DFT results

When SnHgCu2TeSe3 [Cm] is calculated with r2SCAN+rVV10, the permittivity at 633 nm (ε1) is 7.6 and the permittivity at 633 nm (ε2) is 6.5. We ran r²SCAN on Rh3Sr2Si [R-3m] and found that its permittivity at 633 nm (ε1) is -3.8 and its permittivity at 633 nm (ε2) is 21. We ran r²SCAN on Pt2Zn2Ga [P-3m1] and found that its permittivity at 633 nm (ε1) is -6.2 and its permittivity at 633 nm (ε2) is 6.8. When PbBa [Cmcm] is calculated with r²SCAN, the permittivity at 633 nm (ε1) is 7.9 and the permittivity at 633 nm (ε2) is 16. We ran r2SCAN+rVV10 on Sc6BiTe5 [C2/m] and found that its permittivity at 633 nm (ε1) is 3.3 and its permittivity at 633 nm (ε2) is 5.2. When Ca5Mg [P4/mmm] is calculated with r²SCAN, the permittivity at 633 nm (ε1) is -8.7 and the permittivity at 633 nm (ε2) is 4.1. When PtPd8Sr3 [R-3m] is calculated with r²SCAN, the permittivity at 633 nm (ε1) is -4.8 and the permittivity at 633 nm (ε2) is 19. We ran r²SCAN on Zn2Au2AgBa [P-3m1] and found that its permittivity at 633 nm (ε1) is -5.4 and its permittivity at 633 nm (ε2) is 13. When ZnAu4Sc2La [R-3m] is calculated with r²SCAN, the permittivity at 633 nm (ε1) is -7.5 and the permittivity at 633 nm (ε2) is 10. We ran r²SCAN on Ti3Si [I4/mmm] and found that its permittivity at 633 nm (ε1) is 1.3 and its permittivity at 633 nm (ε2) is 21. When AlPdMg [Imma] is calculated with r²SCAN, the permittivity at 633 nm (ε1) is -5.6 and the permittivity at 633 nm (ε2) is 19. When Sr3MgZn2 [P4/mmm] is calculated with r²SCAN, the permittivity at 633 nm (ε1) is -7.7 and the permittivity at 633 nm (ε2) is 9.9.